First-principles data

At the r²SCAN+rVV10 level, CeIS (Pbca, no. 61) shows a calculated density of 5.36 g/cm^3. As measured, it has a density of 5.35 g/cm³ (α, 273 K, direct density measurement).

At the r²SCAN level, Bi7O5F11 (C2) shows a calculated density of 8.49 g/cm^3, a ΔE vs. competing phases of -12 meV atom⁻¹ and a cohesive energy (E_coh) of 3.90 eV atom⁻¹.

According to r²SCAN, a-Co79Zr13Si8 (at.%) (remark: a learned potential made the glass) has a mass density (ρ) of 8.145 g/cm^3, a mean coordination number (MCN) of 12.41, an average bond length of 2.600 Å and a formation energy relative to the pure elements of -0.077 eV atom⁻¹.

According to r²SCAN, BFe4Nd (P6/mmm, no. 191) has a calculated density of 7.66 g/cm^3, a ΔE vs. competing phases of 62 meV atom⁻¹ and a D(E_F) of 0.52 per eV per atom.

At the r²SCAN+rVV10 level, melt-quenched amorphous SnO2–WO3–Al2O3 (69.6 mol% SnO2, 21.7 mol% WO3, 8.7 mol% Al2O3) (remark: a learned potential made the glass) shows a mass density (ρ) of 6.128 g/cm^3, a Young's modulus of 103.768 GPa, an average cation coordination number of 5.453, an average bond length of 1.984 Å and a formation energy relative to the pure elements of -2.020 eV atom⁻¹.

At the r²SCAN+rVV10 level, melt-quenched amorphous SnO2–In2O3–SiO2 (81.8 mol% SnO2, 10.5 mol% In2O3, 7.7 mol% SiO2) (remark: a learned potential made the glass) shows a mass density (ρ) of 6.320 g/cm^3, a Young's modulus of 117.596 GPa, an average cation coordination number of 5.678, an average bond length of 2.056 Å and a formation energy relative to the pure elements of -1.827 eV atom⁻¹.

At the r²SCAN level, CsNi3Ag5 (P6/mmm) shows a calculated density of 6.98 g/cm^3, a ΔE vs. competing phases of 394 meV atom⁻¹, a cohesive energy (E_coh) of 2.83 eV atom⁻¹ and a D(E_F) of 0.65 per eV per atom.

At the r²SCAN level, NdCrSe3 (Pnma) shows a calculated density of 6.53 g/cm^3 and a ΔE vs. competing phases of 0 meV atom⁻¹.